Calculated properties

PdPt3Te4 (palladium platinum telluride) (space group C2/m) by PET-MAD-S 1.6 (machine-learned potential) => unit cell volume (16 atoms) 350.6 Å³